[DFT-LDA] Hf2 Pd1 in #139 (remark: doubtful: the cell isn't fully relaxed): unit-cell volume (6 atoms) = 109.6 Å³
[MACE-MPA-0 (machine-learned potential)] Ag3 Al2 Zn3 in #12: volume of the conventional unit cell (Z = 2) = 264.8 Å³